{"compound": "CrTi2MoO8", "space_group": "Imm2", "method": "PBE", "magnetic moment per formula unit [μB]": 0.00}